First-principles data

According to RPBE, a (010)-oriented Sc7ZrNiCuGe6 surface [P-1, triclinic] (remark: on (010), with the saddle 0.13 eV below the gas) has a RPBE energy barrier for dissociative chemisorption of N2(g) of 0.00 eV.